First-principles data

Calculations on C₁₄H₁₀FN₃O (P1̄) with r2SCAN+rVV10 shifted to the HSE06 gap yield a refractive index at 589 nm in a direction 45° from the b axis of 1.53, a principal refractive index at 589 nm (29° from a) of 2.03 and an index of refraction at 589 nm for light polarized 23° from the c-axis of 2.93.
With r2SCAN+rVV10 shifted to the HSE06 gap, we obtain for C₇H₆FNO (P2₁/c) a principal refractive index at 589 nm (33° from a) of 1.56, a refractive index nb at 589 nm of 1.87 and an index of refraction at 589 nm for light polarized 35° from the c-axis of 1.89.